A Nb dopant on a W site (Nb_W) in a-W₂₅O₇₅ (at.%) (average over sites) was studied in HSE06 (remark: this method missed its lab check; a learned potential made the glass), where its vertical level above valence band (charge 0 to -1) equals 3.24 eV and its vertical level below conduction band (charge 0 to -1) equals 0.52 eV.